Simulation summary

| crystal | space group | theory | result |
|---|---|---|---|
| CdMgTe2 | P3m1 | PBEsol+D3 | conventional cell volume (4 atoms) 130.6 Å³; volume per atom 32.65 Å³ |
| CuSeF6 | P-1 | r2SCAN+U | volume of the unit cell 102.2 Å³; number of formula units Z 1 |